First-principles data

Calculations on Rb2NbI2Cl4 in Fmmm with r2SCAN+rVV10 yield a mean field temperature of 23 K, a Curie Weiss temperature of -22 K, a magnon bandwidth of 12 meV, a fastest magnon speed of 9.7 km/s and a slowest magnon speed of 1.2 km/s. Calculations on monoclinic Ag5GdRa2S6 in C2/m, no. 12 with r2SCAN yield a mean field temperature of 3.4 K, a Curie Weiss temperature of -3.6 K, a magnon bandwidth of 0.26 meV and a fastest magnon speed of 0.17 km/s.